First-principles data

Compound	Symmetry	Functional	Remark	Magnetic moment [μB/formula unit]
Sr2MnWO6	P21/c, #14	r²SCAN+U	-	0.00
RuZnAl2	Fm-3m, #225	r2SCAN	-	0.00
NaCrSe2	R-3m, #166	mBJ	-	3.0
Cu3SbS3	P212121	r2SCAN	-	0.00
Pb2FeVO6	P4/mmm, #123	r²SCAN+U	-	0.00
LiBa3Pb3	C2/m, #12	r²SCAN+rVV10	-	0.00
Be4BPS4	Pmn21	r2SCAN	-	0.00
BaSi3O7	Ama2	r2SCAN	-	0.00
Ba3Zr2Te3S4	I4/mmm, #139	r²SCAN+rVV10	-	0.00
SrV2(PO4)2·2H2O	C2/m, #12	r²SCAN+U	-	0.00
Mg4S9	P1	r2SCAN	-	0.00
Sr2AgInP2H2	P21/m, #11	r2SCAN	-	0.00
CuCd15Ge15BiAs32	P-4, #81	r2SCAN	-	0.00
Fe2Ni3	I4/mmm, #139	r2SCAN	-	7.77
Nb6AuIn	P4/mmm, #123	r2SCAN	-	0.00
Ta19Nb4Bi2	P4/mmm, #123	r2SCAN	-	0.00
PbZrSi2O8	Pmma, #51	r2SCAN	-	0.00
NaLiMn2O4	Imma, #74	r2SCAN	another spin order may be lower	7.99
BaEuMgAs2	Cmc21, #36	r²SCAN+rVV10	-	7.0
Mn2AuCuN	P4/mmm, #123	HSE06	-	0.00
Na2RuF6	P42/mnm	r2SCAN	-	0.00
Er3Pd7P4	C2/m, #12	r2SCAN	4f moments left out	0.00
CsHf2PTe2	P-3m1, #164	r²SCAN+rVV10	-	0.00
Ge4S3Cl2	P-3m1, #164	rev-vdW-DF2	-	0.00